compound & symmetry & method & result \\
\hline
BaSrZnP2 & Cmc21 & r2SCAN+rVV10 & bulk modulus 49 GPa \\
orthorhombic C₈H₃F₂NO & #19 & r2SCAN+rVV10 & distance to the next valence band 0.00 eV \\